First-principles data

According to r2SCAN+rVV10, MgGaBiTe (No. 25) has a first-stage gravimetric tellurium release capacity of 29.6 %.